Simulation summary

We ran r2SCAN meta-GGA on In<sub>2</sub>Au<sub>4</sub>CuSr (space group R-3m, No. 166) and found that its Im ε<sub>inter</sub> at ħω = 0.5 eV is 52, its Im ε<sub>inter</sub> at ħω = 0.75 eV is 23, its Im ε<sub>inter</sub> at ħω = 1 eV is 28, its Im ε<sub>inter</sub> at ħω = 1.25 eV is 24, its Im ε<sub>inter</sub> at ħω = 1.5 eV is 23 and its Im ε<sub>inter</sub> at ħω = 2 eV is 18.
When Al<sub>3</sub>Ru (space group Cmcm, No. 63) is calculated with r2SCAN meta-GGA, the Im ε<sub>inter</sub> at ħω = 3 eV is 14 and the Im ε<sub>inter</sub> at ħω = 5 eV is 14.
When ZnHf<sub>2</sub>ScN (space group P4/mmm, No. 123) is calculated with r2SCAN meta-GGA, the Im ε<sub>inter</sub> at ħω = 3 eV is 19 and the Im ε<sub>inter</sub> at ħω = 5 eV is 5.5.
When InRu<sub>4</sub>Ti<sub>5</sub> (space group P4/mmm, No. 123) is calculated with r2SCAN meta-GGA, the Im ε<sub>inter</sub> at ħω = 0.5 eV is 87, the Im ε<sub>inter</sub> at ħω = 0.75 eV is 51, the Im ε<sub>inter</sub> at ħω = 1 eV is 30, the Im ε<sub>inter</sub> at ħω = 1.25 eV is 26, the Im ε<sub>inter</sub> at ħω = 1.5 eV is 28 and the Im ε<sub>inter</sub> at ħω = 2 eV is 35.
We ran r2SCAN meta-GGA on SnAu<sub>2</sub>Y (space group P6<sub>3</sub>/mmc, No. 194) and found that its Im ε<sub>inter</sub> at ħω = 3 eV is 13 and its Im ε<sub>inter</sub> at ħω = 5 eV is 7.0.
When YRu2Ge2 (space group I4/mmm) is calculated with r2SCAN meta-GGA, the Im ε<sub>inter</sub> at ħω = 0.5 eV is 29, the Im ε<sub>inter</sub> at ħω = 0.75 eV is 34, the Im ε<sub>inter</sub> at ħω = 1 eV is 18, the Im ε<sub>inter</sub> at ħω = 1.25 eV is 13, the Im ε<sub>inter</sub> at ħω = 1.5 eV is 10 and the Im ε<sub>inter</sub> at ħω = 2 eV is 16.
We ran r2SCAN meta-GGA on Y2Rh6SiB (space group Fm-3m) and found that its Im ε<sub>inter</sub> at ħω = 3 eV is 12 and its Im ε<sub>inter</sub> at ħω = 5 eV is 6.6.
When Zr<sub>2</sub>HfC<sub>3</sub> (space group P-3m1, No. 164) is calculated with r2SCAN meta-GGA, the Im ε<sub>inter</sub> at ħω = 3 eV is 10 and the Im ε<sub>inter</sub> at ħω = 5 eV is 9.6.
When ordered ZrTiGe<sub>0.5</sub>Si<sub>0.5</sub> (space group P4mm, No. 99) is calculated with r2SCAN meta-GGA, the Im ε<sub>inter</sub> at ħω = 0.5 eV is 31, the Im ε<sub>inter</sub> at ħω = 0.75 eV is 24, the Im ε<sub>inter</sub> at ħω = 1 eV is 27, the Im ε<sub>inter</sub> at ħω = 1.25 eV is 28, the Im ε<sub>inter</sub> at ħω = 1.5 eV is 27 and the Im ε<sub>inter</sub> at ħω = 2 eV is 19.
We ran r2SCAN meta-GGA on Pd<sub>6</sub>HfTe (space group P4/mmm, No. 123) and found that its Im ε<sub>inter</sub> at ħω = 0.5 eV is 56, its Im ε<sub>inter</sub> at ħω = 0.75 eV is 32, its Im ε<sub>inter</sub> at ħω = 1 eV is 22, its Im ε<sub>inter</sub> at ħω = 1.25 eV is 23, its Im ε<sub>inter</sub> at ħω = 1.5 eV is 18 and its Im ε<sub>inter</sub> at ħω = 2 eV is 21.
We ran r2SCAN meta-GGA on CuNiFe (space group Imm2, No. 44) and found that its Im ε<sub>inter</sub> at ħω = 3 eV is 14 and its Im ε<sub>inter</sub> at ħω = 5 eV is 6.0.
We ran r2SCAN meta-GGA on Pt<sub>4</sub>Zr (space group Imma, No. 74) and found that its Im ε<sub>inter</sub> at ħω = 3 eV is 23 and its Im ε<sub>inter</sub> at ħω = 5 eV is 10.
We ran r2SCAN meta-GGA on ZrTaAg (space group P4/nmm) and found that its Im ε<sub>inter</sub> at ħω = 0.5 eV is 42, its Im ε<sub>inter</sub> at ħω = 0.75 eV is 32, its Im ε<sub>inter</sub> at ħω = 1 eV is 24, its Im ε<sub>inter</sub> at ħω = 1.25 eV is 23, its Im ε<sub>inter</sub> at ħω = 1.5 eV is 24 and its Im ε<sub>inter</sub> at ħω = 2 eV is 23.
When In3Sn2 (space group Immm) is calculated with r2SCAN meta-GGA, the Im ε<sub>inter</sub> at ħω = 0.5 eV is 71, the Im ε<sub>inter</sub> at ħω = 0.75 eV is 43, the Im ε<sub>inter</sub> at ħω = 1 eV is 40, the Im ε<sub>inter</sub> at ħω = 1.25 eV is 39, the Im ε<sub>inter</sub> at ħω = 1.5 eV is 37 and the Im ε<sub>inter</sub> at ħω = 2 eV is 22.
We ran r2SCAN+rVV10 on InLa<sub>4</sub>Te<sub>2</sub>Se (space group P2/m, No. 10) and found that its Im ε<sub>inter</sub> at ħω = 0.5 eV is 24, its Im ε<sub>inter</sub> at ħω = 0.75 eV is 24, its Im ε<sub>inter</sub> at ħω = 1 eV is 19, its Im ε<sub>inter</sub> at ħω = 1.25 eV is 14, its Im ε<sub>inter</sub> at ħω = 1.5 eV is 11 and its Im ε<sub>inter</sub> at ħω = 2 eV is 7.4.
We ran r2SCAN meta-GGA on Au<sub>5</sub>Cu<sub>2</sub>Pd<sub>5</sub> (space group C2/m, No. 12) and found that its Im ε<sub>inter</sub> at ħω = 0.5 eV is 57, its Im ε<sub>inter</sub> at ħω = 0.75 eV is 34, its Im ε<sub>inter</sub> at ħω = 1 eV is 31, its Im ε<sub>inter</sub> at ħω = 1.25 eV is 27, its Im ε<sub>inter</sub> at ħω = 1.5 eV is 22 and its Im ε<sub>inter</sub> at ħω = 2 eV is 16.